DFT results

* F6 Li2 W1 [P-31c]: DFT-r2SCAN energy relative to the P-31m order with 67% unlike pairs 47.05 meV/atom